First-principles data

Compound & Space group & System & Functional & Remark & Result \\
\hline
monoclinic NbGaO4 & No. 12 & V_Ga center & r2SCAN with HSE06 band edges & - & number of unpaired spins in charge state +2 1; number of unpaired spins in charge state +1 2; number of unpaired spins in charge state 0 1; number of unpaired spins in charge state -1 0.00; number of unpaired spins in charge state -3 0.00 \\
YWN3 & C2/c & Cr on W's site & r2SCAN with HSE06 band edges & - & number of unpaired spins in charge state +3 1; number of unpaired spins in charge state +2 0.00; number of unpaired spins in charge state 0 0.00; number of unpaired spins in charge state -1 1; number of unpaired spins in charge state -2 2 \\
orthorhombic GaCuLa2Se5 & No. 36 & Ga_La center, at (0, 0.12, 0), Wyckoff 4a & r2SCAN+rVV10 with HSE06 band edges & further charges may be stable & number of unpaired spins in charge state 0 0.00; number of unpaired spins in charge state -1 1; number of unpaired spins in charge state -2 0.00 \\
Nb2S9 & P-1 & Cl on S's site, site 2i at 0.4 0.09 0.21 & r2SCAN+rVV10 with HSE06 band edges & - & number of unpaired spins in charge state 0 1; number of unpaired spins in charge state -1 0.00 \\